rhombohedral Rh$_2$AlGa in R$\bar{3}$m, rhombohedral, 4 + 4 superlattice / PET-MAD-S 1.6 (machine-learned potential) / E$_{form}$ -0.96 eV/atom
In3Ga2Al3P8 in Pm / r2SCAN / E$_{form}$ -0.52 eV/atom